Simulation summary

At the HSEsol level, infinite-layer YNiO2 [P4/mmm, tetragonal] shows a theoretical band gap of 0.00 eV.